r2SCAN gives TiIrGe (P-6m2) a formation enthalpy of -0.75 eV atom⁻¹. r²SCAN shifted to the HSE06 gap + SOC gives BaPtH4 (Immm) a refractive index for 589 nm light polarised parallel to the a-axis of 2.38, a refractive index n along [010] at λ = 589 nm of 2.28 and a refractive index at 589 nm for light polarized along c of 2.17. r²SCAN+rVV10 predicts that TiBi4 (P4/mcc) has a plasma energy ħω_p of 3.82 eV, an rms band velocity at the Fermi level of 5.09 ×10⁵ m/s, a λ × ρ0 of 18.9 ×10⁻¹⁶ Ω m², a ħω_p,min of 3.09 eV, a maximum plasma frequency of 4.95 eV and a best-axis ρλ of 12.5 ×10⁻¹⁶ Ω m². r²SCAN+rVV10 shifted to the HSE06 gap predicts that C5H9N2O8Sm (C222_1) has a static index of refraction (electronic only) of 1.58, an ε∞ of 2.49, an optical constant n at 589 nm of 1.59, an optical birefringence (λ → ∞) of 0.064, a birefringence at a wavelength of 589 nm of 0.066 and a Vd of 50. r2SCAN gives Mg3Ag4In (P4/mmm) a ⟨V_Bader⟩(Mg) of 6.3 Å3, a ⟨V_Bader⟩(Ag) of 26.7 Å3 and a ⟨V_Bader⟩(In) of 21.4 Å3. r2SCAN predicts that the (100) surface of SrPd2P4 (I4/mmm) (3.4 Å film) has a workfunction of 4.79 eV. r2SCAN predicts that NbMnPt6 (P4/mmm) has a ρλ along the worst axis of 19.3 ×10⁻¹⁶ Ω m² and a spin polarisation of the current of -2 %. r²SCAN + SOC gives Li2CeN2 (P-3m1) a magnitude of the valence-band spin splitting of 0.00 meV, a coefficient α of the SOC-induced valence-band spin splitting of 0.00 eV Å, a conduction-band spin splitting Δc of 0.00 meV and a conduction-band spin-splitting coefficient α of 0.00 eV Å. r²SCAN + SOC predicts that Rb2RaBr4 (I-42d) has a magnitude of the valence-band spin splitting of 0.00 meV and a conduction-band spin splitting Δc of 0.00 meV. r2SCAN gives a neutral oxygen-site vacancy in cubic ZrW2O8 (P2_13) (Wyckoff position 4a at (0.48, 0.48, 0.48), O-rich limit) a formation energy E_f of 4.92 eV. LDA gives CsRbSn2O3 (R-3m) a wavenumber of the lowest-lying optical phonon at the Brillouin zone centre (negative if imaginary) of 44.02 cm-1. r²SCAN+rVV10 predicts that amorphous Ge18Te66Se16 (remark: a learned potential made the glass) has a density of 5.21 g/cm³. r2SCAN predicts that Fe4Ni5Pt2 (C2/m) has a formation enthalpy of -0.11 eV atom⁻¹. r2SCAN predicts that Hf3MoB4 (Pm) has a number of electrons in occupied 5d states per Hf atom of 3.0, an occupied Hf 5d band centre relative to EF of -2.52 eV, a number of electrons in occupied 4d states per Mo atom of 5.1, an occupied Mo 4d band centre relative to EF of -2.47 eV, a number of electrons in occupied 2p states per B atom of 2.5 and an occupied B 2p band centre relative to EF of -3.70 eV. r2SCAN predicts that ScMgAu2Al2 (P-3m1) has an optical absorption per unit volume of a small spherical particle in water between 400 and 700 nm of 17 μm²/μm³ and an optical absorption per unit volume of a small spherical particle in water between 700 and 1350 nm of 7.4 μm²/μm³. r2SCAN gives Pd (I4/mmm) an imaginary part of the dielectric constant due to interband transitions at 0.5 eV of 40, an imaginary part of the dielectric constant due to interband transitions at 0.75 eV of 35, an imaginary part of the dielectric constant due to interband transitions at 1 eV of 31, an imaginary part of the dielectric constant due to interband transitions at 1.25 eV of 27, an imaginary part of the dielectric constant due to interband transitions at 1.5 eV of 22 and an imaginary part of the dielectric constant due to interband transitions at 2 eV of 13. HSE06 gives CrMo2C2 (R-3m) a volume of 11.0 Å³ per atom. HSE12s predicts that Pb3O4 (Pbam) has an electron effective mass m* of 0.47 m0. HSE06 predicts that Y6NbSe12 (R-3) has an electronic density of states near the Fermi level (within about 0.4 eV) of 0.426 states/eV per atom. r2SCAN predicts that Sc3AuGa3 (Imm2) has a nearest-neighbour Au–Ga distance of 2.51 Å, a nearest-neighbour Ga–Ga distance of 2.56 Å and a nearest-neighbour Sc–Ga distance of 2.85 Å. r2SCAN predicts that MgGaAl2 (P4/mmm) has an optical absorption per unit volume of a small spherical particle in water between 400 and 700 nm of 3.6 μm²/μm³ and an optical absorption per unit volume of a small spherical particle in water between 700 and 1350 nm of 1.6 μm²/μm³. r²SCAN+U+rVV10 predicts that C12H24Ca2CoN6O24 (P-1) has a volume of 9.4 Å³ per atom. r2SCAN gives W2FeIr9 (P4/mmm) a N(EF) with SOC of 0.38 per eV per atom and a cohesive energy including spin-orbit coupling of 6.73 eV atom⁻¹. r2SCAN predicts that Sr4GaP (Cmmm) has a ρλ along the worst axis of 53.1 ×10⁻¹⁶ Ω m² and a spin polarisation of the current of 46 %. r2SCAN predicts that Nb2Ni3Ge (P6_3/mmc) has a real part of the dielectric constant at a wavelength of 633 nm of -1.1 and an imaginary part of the relative permittivity at 633 nm of 25. r2SCAN predicts that Rb2PdPtO4 (Amm2) ((100) biaxial strain, ε∥ = +2.4%, ε⊥ = 0) has an electronic density of states near the Fermi level (within about 0.2 eV) of 0.735 states/eV per atom, an elastic strain energy of 4.107 meV/atom and an average in-plane normal stress (+ tensile, − compressive) of 1.414 GPa. r²SCAN+rVV10 predicts that C2H7CuNO6P2 (P2_1/c) has a magnitude of the Cu quadrupole coupling constant of 82.4 MHz and a highest Cu NQR frequency of 41.3 MHz. r²SCAN+rVV10 gives non-crystalline Al15.6Si11.7Y11.7O53.6N7.3 (remark: a learned potential made the glass) a Cahill-Pohl lower limit to the thermal conductivity at 300 K of 1.1 W m⁻¹ K⁻¹, a Cahill–Pohl κ_min in the high-temperature limit of 1.4 W m⁻¹ K⁻¹, a longitudinal sound speed cL of 6.47 km/s and a shear wave speed of 3.43 km/s. WC gives Hf2SnNbO8 (Cmm2) (remark: doubtful: it includes the strain energy of another functional's geometry) a formation enthalpy of -2.86 eV atom⁻¹. r2SCAN gives Mg5Ag2Ga5 (C2/m) a CIE 1976 lightness of 88, a colour parameter a* of 0.00, a yellowness (b*) of -1 and a CIE 1976 a,b chroma of 1. r²SCAN+rVV10 gives K2ThPuTe4 (P2/m) a volume of 36.7 Å³ per atom. r2SCAN predicts that MnAgZn6 (P4/mmm) has an elastic constant C11 of 145 GPa, an elastic constant C12 of 56.8 GPa, an elastic constant C13 of 93.2 GPa, an elastic constant C33 of 111 GPa, an elastic constant C44 of 58.9 GPa and an elastic constant C66 of 39.5 GPa.